## RhGeTe3 (R-3), As on Te's site
r2SCAN+rVV10 with HSE06 band edges results
E(0/-) - E_VBM: 0.10 eV
E_CBM - E(0/-): 0.50 eV

## monoclinic gadolinium molybdate (C2/c), for T = 300 K
r²SCAN results
intragranular κ_lat along the a axis (grain size 100 nm): 0.91 W/(m K)
grain-interior phonon thermal conductivity parallel to b at 100 nm grain size: 1.0 W/(m K)
lattice thermal conductivity κL of an individual 100 nm crystallite along the c axis: 0.89 W/(m K)

## C6H5Br3Se (C2/c), (010) surface, ending in half a plane of Br over 2 Se, from the bulk band edges
HSE results
conduction band minimum below the vacuum level: 4.6 eV

## orthorhombic indium tantalate (Pnc2)
r²SCAN results
Fröhlich α (electrons): 2.59
electron polaron binding energy: 200 meV
e⁻ polaron eff. mass: 2.1 m₀
αh: 3.52
h⁺ polaron binding energy: 275 meV
effective mass of the hole polaron: 5.9 m₀

## hexagonal tin arsenide (P63/mmc), temperature: 300
Boltzmann equation in r2SCAN+rVV10 results
mean ratio of phonon line width to phonon frequency at room temperature (DFT-BTE, r2SCAN): 0.59 %
relative coherence contribution to the lattice thermal conductivity at room temperature (BTE, r2SCAN): 0.15 %

## orthorhombic Ba2Mg4CoPt intermetallic (Amm2), (1+1) SL
GGA-PBEsol results
density of states within about 0.4 eV of the Fermi energy: 0.789 states/eV per atom
near-EF spin polarization: -14.05 %
largest local spin magnetic moment μ_spin: 0.396 μ_B

## Ba2Pd4AgGe3 (P-4m2)
r²SCAN results
remark: metallic, and in good metals electrons carry most of the heat
B/G: 4.08
vl: 3.74 km s⁻¹
vt: 1.61 km s⁻¹
average sound speed v_avg: 1.82 km s⁻¹
Debye temperature TD: 195 K
minimum lattice thermal conductivity: 0.50 W/(m K)

## monoclinic HfO2 (P21/c), La on Hf's site
r2SCAN with HSE06 band edges results
number of unpaired electrons (q = +1): 0.00
number of unpaired electrons (q = 0): 1
number of unpaired electrons (q = -1): 0.00